Computed values

Task: estimate the PBE result for rock-salt TaC [Fm-3m].
Answer: volume of the unit cell 89.86 Å³ and number of atoms in the cell 8

Q: What does r²SCAN give for Zr4BN2 [R-3m]?
A: The cell volume V (hexagonal axes) is 606.5 Å³ and the number of atoms in the cell is 42.

Task: estimate the r2SCAN+rVV10 result for MnBrCl [C2/m].
Answer: conventional cell volume (12 atoms) 295.6 Å³

Task: estimate the HSE06 result for Sn2PbO6 [Cm].
Answer: unit-cell volume 239.7 Å³ and number of formula units Z 2

Q: What does PET-MAD-S 1.6 (machine-learned potential) give for In4AgAl3 [P4/mmm]?
A: The cell volume (8 atoms) is 164.6 Å³.

Q: What does PBEsol give for La2BiAlO6 [P4/mmm]?
A: The unit-cell volume is 139.1 Å³ and the number of atoms in the cell is 10.

Q: What does WC give for Ga4N2PSb [Amm2]?
A: The cell volume is 279.2 Å³ and the number of atoms in the cell is 16.

Q: What does PBEsol give for CeAgSb2 [P4/nmm]?
A: The cell volume V is 192.7 Å³, the number of atoms in the cell is 8 and the volume per atom is 24.08 Å³.

Q: What does LDA give for Ca2TeSe [P4/mmm]?
A: The conventional cell volume (4 atoms) is 100.7 Å³ and the volume per atom is 25.17 Å³.

Task: estimate the HISS result for Na2FeBr4 [Cmmm].
Answer: conventional cell volume (Z = 2) 402.6 Å³

Task: estimate the PET-OMat-S (machine-learned potential) result for Cu2InAl3 [Fmm2].
Answer: unit cell volume 388.5 Å³ and number of atoms in the cell 24

Task: estimate the PBEsol result for PtPd2Cd [P4/mmm].
Answer: conventional cell volume (Z = 1) 62.35 Å³

Q: What does LDA give for TiMo [Cmmm]?
A: The volume of the conventional unit cell is 60.47 Å³ and the number of atoms in the cell is 4.

Task: estimate the PBEsol result for AlInF4 [C2/c].
Answer: conventional cell volume 321.7 Å³ and number of formula units Z 4

Q: What does PET-OMat-S (machine-learned potential) give for SnSi3 [Cm]?
A: The cell volume is 380.0 Å³, the number of atoms in the cell is 16 and the volume per atom is 23.75 Å³.

Q: What does PBE give for ZrS2 [P42/nmc]?
A: The volume of the unit cell (6 atoms) is 124.9 Å³.

Q: What does r²SCAN give for ScRuPtSn [I-4m2]?
A: The unit cell volume (8 atoms) is 134.1 Å³.

Task: estimate the r2SCAN+rVV10 result for thortveitite-type Mn2P2O7.
Answer: unit-cell volume (Z = 2) 249.3 Å³

Task: estimate the r2SCAN+rVV10 result for In3GaSe3S [Pm].
Answer: cell volume (8 atoms) 218.5 Å³ and volume per atom 27.32 Å³

Q: What does PBEsol give for Ti2GeSi3 [C2]?
A: The volume of the conventional unit cell is 170.5 Å³, the number of formula units Z is 2 and the volume per atom is 14.21 Å³.

Q: What does MACE-MPA-0 (machine-learned potential) give for PdPt2NiGe2 [P3m1]?
A: The volume of the unit cell (6 atoms) is 91.58 Å³ and the volume per atom is 15.26 Å³.

Task: estimate the HSE06 result for AlB3PAs3 [Pm].
Answer: unit-cell volume 122.0 Å³ and number of atoms in the cell 8

Q: What does PET-MAD-S 1.6 (machine-learned potential) give for Ta2N [P-31m]?
A: The volume of the conventional unit cell (Z = 3) is 120.1 Å³.

Q: What does PBEsol give for SnP2 [Pa-3]?
A: The cell volume V is 249.1 Å³ and the number of formula units Z is 4.